Simulation summary

With r2SCAN+rVV10, we obtain for RbLiSb₂O₆ [R-3] a volume of the unit cell (hexagonal axes) of 2606 Å³, a number of formula units Z of 18 and a volume per atom of 14.48 Å³.
Calculations on W2Ni3As [P63/mmc] with r²SCAN yield a volume of the unit cell of 148.6 Å³ and a number of atoms in the cell of 12.
With r²SCAN, we obtain for Ca₂Cu₉Ti₈Ru₄O₃₆ [Immm] a volume of the unit cell of 1205 Å³ and a number of atoms in the cell of 118.
With GGA-PBEsol, we obtain for MgCd3S2TeSe [Cm] a volume of the unit cell (16 atoms) of 435.3 Å³ and a volume per atom of 27.21 Å³.
Calculations on simple cubic elemental tin with r²SCAN yield a volume of the unit cell of 28.53 Å³ and a number of atoms in the cell of 1.
With PET-MAD-S 1.6 (machine-learned potential), we obtain for V₅Cu [Cmmm] a volume of the unit cell (Z = 2) of 155.2 Å³ and a volume per atom of 12.94 Å³.
Calculations on AuSn₂ [R-3m] with r2SCAN+rVV10 yield a volume of the unit cell (hexagonal axes, 9 atoms) of 221.7 Å³ and a volume per atom of 24.63 Å³.
With GGA-PBE, we obtain for Hf2TiNb2N5 [Immm] a volume of the unit cell (Z = 2) of 219.0 Å³.